Formula	Space group	Method	Result
AgZnBSe3	I-42d	r2SCAN+rVV10	cell volume 963.4 Å³; number of formula units Z 8; volume per atom 20.07 Å³
barium nickel carbide (BaNiC2)	P4/mmm	DFT (PBEsol)	cell volume (4 atoms) 82.12 Å³
TaNbCN	P-6m2	MS1	cell volume 88.75 Å³; number of atoms in the cell 8; volume per atom 11.09 Å³
MoS3 (molybdenum(VI) sulfide)	P4/ncc	rev-vdW-DF2	cell volume (16 atoms) 379.7 Å³
Sc4SnAsTe2	P2/m	r2SCAN meta-GGA	cell volume (Z = 1) 194.8 Å³
lanthanum palladium arsenide (LaPdAs)	P-6m2	PET-MAD-S 1.6 (machine-learned potential)	cell volume 67.35 Å³; number of atoms in the cell 3
Hf3SiC	Cmcm	r2SCAN meta-GGA	cell volume (Z = 4) 328.2 Å³
lanthanum chromium arsenide (LaCrAs2)	R-3m	MACE-MPA-0 (machine-learned potential)	cell volume (hexagonal axes) 260.7 Å³; number of formula units Z 3
InBiGaAlSb4	Aem2	PET-OMat-S (machine-learned potential)	cell volume 1130 Å³; number of atoms in the cell 32; volume per atom 35.31 Å³
nickel scandium rhodium oxide (NiScRhO5)	P21/c	HSE06 hybrid DFT	cell volume 345.6 Å³; number of atoms in the cell 32; volume per atom 10.80 Å³
Nb4GaC2Sb	P-6m2	r2SCAN meta-GGA	cell volume 121.5 Å³; number of formula units Z 1
Mg3S2Te	P3m1	DFT (PBE)	cell volume (Z = 1) 159.1 Å³
BaScSiF	P4/nmm	HISS	cell volume 200.7 Å³; number of atoms in the cell 8
ThNBr (thorium nitride bromide)	P4/nmm	r2SCAN+SOC	cell volume 135.3 Å³; number of formula units Z 2
niobium platinum antimonide (Nb6PtSb)	Pm-3	r2SCAN meta-GGA	cell volume 143.0 Å³; number of formula units Z 1
ZrBi3 intermetallic	I4/mcm	r2SCAN+D4	cell volume (32 atoms) 925.1 Å³
C15 ytterbium dialuminide	-	rVV10	cell volume (Z = 8) 482.6 Å³; volume per atom 20.11 Å³
KLaGe2O6	Imm2	BEEF-vdW	cell volume (20 atoms) 231.4 Å³
Ag2PdCl6	C2/m	r2SCAN meta-GGA	cell volume (Z = 2) 433.1 Å³
Ru3Cu intermetallic	Pmm2	PET-OMAD-S (machine-learned potential)	cell volume 51.79 Å³; number of formula units Z 1
Zn4SeS2Te	Amm2	Stillinger-Weber (force field)	cell volume 366.5 Å³; number of atoms in the cell 16
Sr2PN3	Cmcm	r2SCAN meta-GGA	cell volume (24 atoms) 362.6 Å³; volume per atom 15.11 Å³
Zr6CoRh2 intermetallic	Amm2	r2SCAN meta-GGA	cell volume 349.2 Å³; number of atoms in the cell 18
lanthanum carbide (La2C)	P-3m1	DFT (PBEsol)	cell volume 78.75 Å³; number of atoms in the cell 3